formula & space group & system & method & surface IE (semilocal DFT) [eV] & semilocal electron affinity χ = E$_{vac}$ − E$_{C}$ [eV] \\
\hline
TaS2Br2 & P-1 & (001) surface & r²SCAN+rVV10 & 5.36 & 3.73 \\
F$_{6}$LiSb (01-12) surface & #148 & - & r²SCAN+rVV10 & 11.19 & 4.97 \\